With r2SCAN+rVV10, we obtain for Hf₀.₄₉Ta₀.₂₃Mg₀.₁₇Al₀.₁₁Ox glass (remark: a learned potential made the glass) an isochoric specific heat capacity from harmonic phonons at 500 K of 0.384 J g⁻¹ K⁻¹ and an isochoric specific heat capacity from harmonic phonons at 600 K of 0.398 J g⁻¹ K⁻¹.
Calculations on silicon zirconium oxide glass (Zr/(Si+Zr) = 0.1) with r2SCAN+rVV10 (remark: a learned potential made the glass; the cells have voids) yield an isochoric specific heat capacity from harmonic phonons at 100 K of 0.246 J g⁻¹ K⁻¹, an isochoric specific heat capacity from harmonic phonons at 150 K of 0.385 J g⁻¹ K⁻¹, an isochoric specific heat capacity from harmonic phonons at 200 K of 0.502 J g⁻¹ K⁻¹, an isochoric specific heat capacity from harmonic phonons at 250 K of 0.599 J g⁻¹ K⁻¹, an isochoric specific heat capacity from harmonic phonons at 300 K of 0.681 J g⁻¹ K⁻¹ and an isochoric specific heat capacity from harmonic phonons at 400 K of 0.805 J g⁻¹ K⁻¹.
With r2SCAN+rVV10, we obtain for Si₀.₃₂₁C₀.₆₇₉:H glass (16 at.% H, mass density 2.452 g cm⁻³) (remark: a learned potential made the glass) an isochoric specific heat capacity from harmonic phonons at 500 K of 1.16 J g⁻¹ K⁻¹ and an isochoric specific heat capacity from harmonic phonons at 600 K of 1.27 J g⁻¹ K⁻¹.
With r2SCAN+rVV10, we obtain for Ge–Si–Te–Se glass (50 at.% Ge, 14 at.% Si, 15 at.% Te and 21 at.% Se) (remark: a learned potential made the glass) an isochoric specific heat capacity from harmonic phonons at 500 K of 0.319 J g⁻¹ K⁻¹ and an isochoric specific heat capacity from harmonic phonons at 600 K of 0.322 J g⁻¹ K⁻¹.
Calculations on Hf₀.₅₃Ti₀.₁₉Ta₀.₁₈Zr₀.₁Ox glass with r2SCAN+rVV10 (remark: a learned potential made the glass) yield an isochoric specific heat capacity from harmonic phonons at 500 K of 0.381 J g⁻¹ K⁻¹ and an isochoric specific heat capacity from harmonic phonons at 600 K of 0.394 J g⁻¹ K⁻¹.
With r2SCAN+rVV10, we obtain for amorphous In50Hf24Zn14Sn12 oxide (remark: a learned potential made the glass) an isochoric specific heat capacity from harmonic phonons at 500 K of 0.395 J g⁻¹ K⁻¹ and an isochoric specific heat capacity from harmonic phonons at 600 K of 0.407 J g⁻¹ K⁻¹.
With r2SCAN+rVV10, we obtain for Ga–Te glass (12 at.% Ga and 88 at.% Te) (remark: a learned potential made the glass) an isochoric specific heat capacity from harmonic phonons at 500 K of 0.205 J g⁻¹ K⁻¹ and an isochoric specific heat capacity from harmonic phonons at 600 K of 0.205 J g⁻¹ K⁻¹.
Calculations on Ge–P–Se glass (15 at.% Ge, 12 at.% P and 73 at.% Se) with r2SCAN+rVV10 (remark: a learned potential made the glass) yield an isochoric specific heat capacity from harmonic phonons at 100 K of 0.225 J g⁻¹ K⁻¹, an isochoric specific heat capacity from harmonic phonons at 150 K of 0.272 J g⁻¹ K⁻¹, an isochoric specific heat capacity from harmonic phonons at 200 K of 0.298 J g⁻¹ K⁻¹, an isochoric specific heat capacity from harmonic phonons at 250 K of 0.313 J g⁻¹ K⁻¹, an isochoric specific heat capacity from harmonic phonons at 300 K of 0.322 J g⁻¹ K⁻¹ and an isochoric specific heat capacity from harmonic phonons at 400 K of 0.331 J g⁻¹ K⁻¹.